| Formula | Space group | Theory | Result |
|---|---|---|---|
| tetragonal LaYMn6Si5 | I4mm | r2SCAN | volume of the unit cell 451.6 Å³; number of formula units Z 2; volume per atom 17.37 Å³ |
| orthorhombic YAu2Si | Cmcm | r2SCAN | volume of the unit cell (Z = 4) 304.3 Å³ |
| tetragonal SrNiO2 | P4/mmm | PET-OMat-S (machine-learned potential) | volume of the unit cell (Z = 1) 54.25 Å³; volume per atom 13.56 Å³ |
| C6H6IN | P21/m | PET-MAD-S 1.6+D3(BJ) (machine-learned potential) | volume of the unit cell (Z = 2) 328.3 Å³ |
| Au2Cu3InSn6 | R-3 | PBEsol | volume of the unit cell (hexagonal axes, Z = 3) 762.7 Å³ |
| Ta2AlC MAX phase | P63/mmc | SCAN+rVV10 | volume of the unit cell (Z = 2) 112.2 Å³ |
| Zn4TeS3 | R3m | HSE06 | volume of the unit cell (hexagonal axes, 24 atoms) 529.7 Å³ |
| PbSnSSe | R-3m | PET-MAD-S 1.6 (machine-learned potential) | volume of the unit cell (hexagonal axes) 651.0 Å³; number of atoms in the cell 24 |
| TiNb2WN4 | P3m1 | HSE06 | volume of the unit cell (Z = 1) 81.73 Å³ |
| tetragonal RbTl2NbSe4 | I-42m | r2SCAN | volume of the unit cell (Z = 2) 527.4 Å³ |
| tetragonal Ti2Ni | I4/mcm | LDA | volume of the unit cell 166.2 Å³; number of formula units Z 4; volume per atom 13.85 Å³ |
| ScCu4Al8 | I4/mmm | rev-vdW-DF2 | volume of the unit cell 390.1 Å³; number of formula units Z 2; volume per atom 15.01 Å³ |
| monoclinic LiAs5O12 | P21/m | PBEsol | volume of the unit cell (Z = 2) 382.7 Å³ |
| tetragonal Tl2MnCl5Br | I4mm | HSE06 | volume of the unit cell 505.1 Å³; number of formula units Z 2; volume per atom 28.06 Å³ |
| tetragonal Sc3Se | I-4 | MACE-MPA-0 (machine-learned potential) | volume of the unit cell 678.9 Å³; number of formula units Z 8 |
| rhombohedral Pb5Sn2Se2Te5 | R3m | GFN1-xTB (tight binding) | volume of the unit cell (hexagonal axes, 42 atoms) 1155 Å³; volume per atom 27.50 Å³ |